vdW-DF-cx predicts that BaSrZr₂O₆ (Imm2) has an energy relative to the composition-weighted average of SrZrO₃ and BaZrO₃ in their Imma forms of 10.26 meV/atom.